Calculated properties

crystal & symmetry & theory & result \\
\hline
UP2O6F2 & P-3m1 & r²SCAN+rVV10 & largest sphere-integrated spin magnetisation 1.68 Bohr magnetons \\
SrAgGe$_2$O$_6$ & C2/c & DFT (r2SCAN) & largest sphere-integrated spin magnetisation 0.41 Bohr magnetons \\
Zr$_2$CoPdZn & P2$_1$/m & DFT (r2SCAN) & largest sphere-integrated spin magnetisation 0.43 Bohr magnetons \\
Zr3Co2 & Immm & DFT (r2SCAN) & largest sphere-integrated spin magnetisation 0.20 Bohr magnetons \\
Cu$_3$Fe$_4$V$_6$O$_{24}$ & P$\bar{1}$ & r²SCAN+U & largest sphere-integrated spin magnetisation 3.92 Bohr magnetons \\
BaAg(SeO$_3$)$_2$ & C2/c & DFT (r2SCAN) & largest sphere-integrated spin magnetisation 0.43 Bohr magnetons; energy of the most stable non-altermagnetic spin configuration with respect to the most stable altermagnetic one -29 meV per magnetic atom \\
Fr$_2$NaMoCl$_6$ & Fm$\bar{3}$m & r²SCAN+U+rVV10 & largest sphere-integrated spin magnetisation 2.15 Bohr magnetons \\
MnNbO4 & C2/m & r²SCAN+U & largest sphere-integrated spin magnetisation 3.33 Bohr magnetons \\